r²SCAN predicts that TlAgSnS<sub>3</sub> in Pnma, no. 62 has an electrons per atom (filled shells, Tl 6s) of 1.9, a band centre from the valence band top (filled shells, Tl 6s) of -4.68 eV, an electrons per atom (filled shells, Tl 6p) of 1.0, an electrons per atom (filled shells, Ag 4d) of 9.8, a band centre from the valence band top (filled shells, Ag 4d) of -3.57 eV and an electrons per atom (filled shells, Sn 5s) of 1.2.
r²SCAN gives CoSbS<sub>2</sub> in R-3m, no. 166 an electrons per atom (filled shells, S 3p) of 4.5 and a band centre from the Fermi level (filled shells, S 3p) of -4.31 eV.
r²SCAN predicts that K<sub>4</sub>PbF<sub>6</sub> in R-3c, no. 167 has an electrons per atom (filled shells, K 3p) of 6.0, a band centre from the valence band top (filled shells, K 3p) of -11.82 eV, an electrons per atom (filled shells, Pb 6s) of 1.8, a band centre from the valence band top (filled shells, Pb 6s) of -4.87 eV, an electrons per atom (filled shells, Pb 6p) of 0.8 and a band centre from the valence band top (filled shells, Pb 6p) of -3.32 eV.
r2SCAN+U gives RbCeNiF<sub>6</sub> in P-31c, no. 163 an electrons per atom (filled shells, Rb 4p) of 6.0, a band centre from the valence band top (filled shells, Rb 4p) of -10.65 eV, an electrons per atom (filled shells, Ce 5d) of 0.9, a band centre from the valence band top (filled shells, Ce 5d) of -6.03 eV, an electrons per atom (filled shells, Ce 4f) of 1.2 and a band centre from the valence band top (filled shells, Ce 4f) of -0.41 eV.
r²SCAN predicts that ScMgZrZn in F-43m has an electrons per atom (filled shells, Sc 3d) of 2.1, a band centre from the Fermi level (filled shells, Sc 3d) of -1.25 eV, an electrons per atom (filled shells, Zr 4d) of 3.7, a band centre from the Fermi level (filled shells, Zr 4d) of -1.41 eV, an electrons per atom (filled shells, Zn 3d) of 9.9 and a band centre from the Fermi level (filled shells, Zn 3d) of -6.95 eV.
r2SCAN+U predicts that quadruple perovskite NdCu3Fe4O12 has an electrons per atom (filled shells, O 2p) of 5.0 and a band centre from the valence band top (filled shells, O 2p) of -2.92 eV.
r²SCAN gives Ac<sub>2</sub>AgOsO<sub>8</sub> in P-1, no. 2 an electrons per atom (filled shells, Ag 4d) of 9.2, a band centre from the Fermi level (filled shells, Ag 4d) of -4.53 eV, an electrons per atom (filled shells, Ac 6d) of 1.0, a band centre from the Fermi level (filled shells, Ac 6d) of -3.60 eV, an electrons per atom (filled shells, Ac 5f) of 0.4 and a band centre from the Fermi level (filled shells, Ac 5f) of -3.03 eV.
r2SCAN+U gives RbFeMo<sub>2</sub>O<sub>8</sub> in P-3m1, no. 164 an electrons per atom (filled shells, O 2p) of 4.8 and a band centre from the valence band top (filled shells, O 2p) of -1.86 eV.
r²SCAN gives CaIrPdGe<sub>2</sub> in I-4m2, no. 119 an electrons per atom (filled shells, Ge 4p) of 3.1 and a band centre from the Fermi level (filled shells, Ge 4p) of -3.94 eV.
r²SCAN gives Mn2Fe4Al2C in P4/mmm an electrons per atom (filled shells, Mn 3d) of 5.7, a band centre from the Fermi level (filled shells, Mn 3d) of -2.88 eV, an electrons per atom (filled shells, Fe 3d) of 6.7, a band centre from the Fermi level (filled shells, Fe 3d) of -2.82 eV, an electrons per atom (filled shells, Al 3p) of 2.6 and a band centre from the Fermi level (filled shells, Al 3p) of -3.78 eV.
r2SCAN+rVV10 predicts that CsRbThCl6 in P-31c has an electrons per atom (filled shells, Cs 5p) of 6.0, a band centre from the valence band top (filled shells, Cs 5p) of -5.62 eV, an electrons per atom (filled shells, Rb 4p) of 6.0, a band centre from the valence band top (filled shells, Rb 4p) of -8.20 eV, an electrons per atom (filled shells, Th 6d) of 2.0 and an electrons per atom (filled shells, Th 5f) of 0.6.
r²SCAN gives La<sub>3</sub>RhIn<sub>5</sub> in P-62m, no. 189 an electrons per atom (filled shells, La 5d) of 2.1, a band centre from the Fermi level (filled shells, La 5d) of -1.80 eV, an electrons per atom (filled shells, La 4f) of 0.1, a band centre from the Fermi level (filled shells, La 4f) of -1.42 eV, an electrons per atom (filled shells, Rh 4d) of 8.3 and a band centre from the Fermi level (filled shells, Rh 4d) of -2.17 eV.